Calculated properties

Calculations on Hf3TiRh2 (space group P4mm) with MS-B86bl yield a density of states within about 0.2 eV of the Fermi level of 0.667 states/eV per atom.
With r²SCAN, we obtain for tetragonal BaCuSi2O6 (Han purple) (space group I4_1/acd) an electron density of states mass of 29 m_e, an effective density of conduction states at 300 K of 3.9e+21 per cm³, a distance to the next conduction band of its spin of 0.00 eV, a hole mass of 44 m_e, a hole density of states mass of 25 m_e and an effective density of valence states at 300 K of 3.1e+21 per cm³.